Calculations on cubic lutetium dihydride with PBEsol yield a density of states N(E) averaged over approximately EF ± 0.2 eV of 0.192 states/eV per atom, a mean Fermi velocity ⟨vF⟩ of 7.193 10⁵ m/s and a C44 of 81.71 GPa.